We ran r²SCAN on the (001) Ga2SbP surface (I-42d, No. 122) (half a layer of Ga termination above SbP) and found that its unoccupied surface-state position below the conduction band edge is 0.44 eV and its azimuthally averaged tensile surface stress is 0.2 N/m.
When the (10-10) CaAgSb surface (P63mc, No. 186) (AgSb termination above 2 Ca) is calculated with r2SCAN+rVV10, the unoccupied surface-state position below the conduction band edge is 0.20 eV and the azimuthally averaged tensile surface stress is 0.3 N/m.
We ran r2SCAN+U on the (01-12) CoZrF6 surface (R-3m, No. 166) (half a layer of F termination above CoZrF4) and found that its unoccupied surface-state position below the conduction band edge is 0.33 eV and its azimuthally averaged tensile surface stress is 1.0 N/m.
When the (0001) Sr3ZnTa2O9 surface (P-3m1, No. 164) (half a layer of Zn termination above Sr) is calculated with r²SCAN, the unoccupied surface-state position below the conduction band edge is 0.58 eV and the azimuthally averaged tensile surface stress is -0.8 N/m.
When the (11-20) Gd3CdAlS7 surface (P63, No. 173) (Gd termination above GdS3, S, Gd and S) is calculated with r²SCAN, the unoccupied surface-state position below the conduction band edge is 0.48 eV and the azimuthally averaged tensile surface stress is 0.1 N/m.
When the (01-12) Bi2(SO4)3 surface (R-3, No. 148) (O termination above O, O, O and 2 S) is calculated with r²SCAN, the unoccupied surface-state position below the conduction band edge is 0.68 eV and the azimuthally averaged tensile surface stress is 0.3 N/m.